Computed values

* F-terminated diamond(100) contacted by WSi2: r²SCAN with HSE06 band edges (remark: this method failed its lab check) electron barrier 1.63 eV, hole barrier 3.67 eV
* ZnTe(110) contacted by HfMo2: r²SCAN with HSE06 band edges (remark: this method failed its lab check) electron barrier 0.78 eV, hole barrier 1.17 eV